hybrid DFT (HSE06) run on trigonal Ni₆ZrGe₆ (P-31m, trigonal), Ga_{Ge} (site 2 of 3), sublattice concentration 1/18 (remark: doubtful: it includes the strain energy of another functional's geometry) finished: ΔE_sub = -0.31 eV
optB88-vdW run on tetragonal MnSr₂S₂F₂ (P-4m2, tetragonal), Cr_{Mn}, sublattice concentration 1/4 (remark: doubtful: it includes the strain energy of another functional's geometry) finished: ΔE_sub = 0.85 eV
MACE-MPA-0 (machine-learned potential) run on tetragonal VRb₂Cl₄Br₂ (I4/mmm, tetragonal), Ba_{Rb}, sublattice concentration 1/8 finished: ΔE_sub = -2.94 eV
DFT (r2SCAN) run on monoclinic ordered PdSe₀.₅S₁.₅ (P2₁, monoclinic), Te_{Se}, sublattice concentration 1/4 (remark: doubtful: it includes the strain energy of another functional's geometry) finished: ΔE_sub = 0.20 eV
DFT (r2SCAN) run on wurtzite-derived Zn₂PN₃, Sb_{N} (next to 1 P), sublattice concentration 1/18 finished: ΔE_sub = 6.00 eV
BEEF-vdW run on CaZn2Al2 (Cmme), Si substituting for Al (5-fold site), 1 in 12 (remark: doubtful: it includes the strain energy of another functional's geometry) finished: ΔE_sub = -0.25 eV
DFT (r2SCAN) run on tetragonal Cu₂YCa₂ (P4/mbm, tetragonal), Mn_{Cu}, sublattice concentration 1/12 finished: ΔE_sub = 0.79 eV
DFT-PBEsol run on tetragonal SnCdNaKS₄ (I-4, tetragonal), Au_{Cd}, sublattice concentration 1/4 finished: ΔE_sub = 1.64 eV
DFT-PBEsol run on tetragonal Bi₄RhLa₂ (P-4m2, tetragonal), Pb_{Bi} (site 2 of 3), sublattice concentration 1/16 finished: ΔE_sub = 0.36 eV
hybrid DFT (HSE06) run on rock-salt ScSe (Fm-3m), Bi substituting for Sc, 1 in 16 (remark: doubtful: it includes the strain energy of another functional's geometry) finished: ΔE_sub = 5.60 eV
DFT-PBEsol run on monoclinic AlGaPSb (Pm, monoclinic), Se_{P} (site 1 of 2), sublattice concentration 1/8 finished: ΔE_sub = 0.44 eV
rev-vdW-DF2 run on tetragonal Pd₄La₂As₃P (P-4m2, tetragonal), Ag_{Pd} (site 1 of 3), sublattice concentration 1/16 (remark: doubtful: it includes the strain energy of another functional's geometry) finished: ΔE_sub = 0.94 eV
hybrid DFT (HSE06) run on trigonal Hf₅Si₃ (P-31m, trigonal), Pd_{Hf} (15-fold site), sublattice concentration 1/30 finished: ΔE_sub = 1.02 eV
r2SCAN+D3(BJ)+SOC run on monoclinic hafnium triselenide (HfSe₃) (P2₁/m, monoclinic), C_{Se} (site 1 of 3), sublattice concentration 1/24 (remark: doubtful: it includes the strain energy of another functional's geometry) finished: ΔE_sub = 3.76 eV
SevenNet-0 (machine-learned potential) run on Cu3SbSe4 (I-42m), Na substituting for Sb, 1 in 4 finished: ΔE_sub = -0.05 eV
PET-OMAD-S (machine-learned potential) run on orthorhombic Al₉WNbTa (Fmm2, orthorhombic), Cd_{Al} (next to 8 Al, 2 Nb, 1 Ta and 1 W), sublattice concentration 1/27 finished: ΔE_sub = 0.96 eV
DFT (LDA) run on TiPtS4 (P-3m1), Ta substituting for Ti, 1 in 4 (remark: doubtful: it includes the strain energy of another functional's geometry) finished: ΔE_sub = 0.73 eV
PET-OMat-S (machine-learned potential) run on δ-Ni₂Al₃, Mo_{Ni}, sublattice concentration 1/12 finished: ΔE_sub = 2.88 eV
DFT (r2SCAN) run on monoclinic copper germanium telluride (Cu₂GeTe₃) (Cm, monoclinic), C_{Ge}, sublattice concentration 1/5 finished: ΔE_sub = 3.49 eV
rev-vdW-DF2 run on Heusler AlCu₂Ti, Ta_{Cu}, sublattice concentration 1/16 (remark: doubtful: it includes the strain energy of another functional's geometry) finished: ΔE_sub = 1.49 eV
DFT-PBEsol run on rhombohedral Mn₃CrHf₂ (R-3m, rhombohedral), Ti_{Mn}, sublattice concentration 1/12 finished: ΔE_sub = 0.28 eV
r2SCAN+rVV10 run on L12 FeNi₃ (Pm-3m, cubic), Si_{Ni}, sublattice concentration 1/24 (remark: doubtful: it includes the strain energy of another functional's geometry) finished: ΔE_sub = -0.50 eV
HSE06+D3(BJ) run on Ta2PdSe6 (C2/m), Nb substituting for Ta, 1 in 6 (remark: doubtful: it includes the strain energy of another functional's geometry) finished: ΔE_sub = -0.07 eV
PBEsol+D3 run on monoclinic barium disulfide (BaS₂) (C2/c, monoclinic), Te_{S}, sublattice concentration 1/16 (remark: doubtful: it includes the strain energy of another functional's geometry) finished: ΔE_sub = 1.24 eV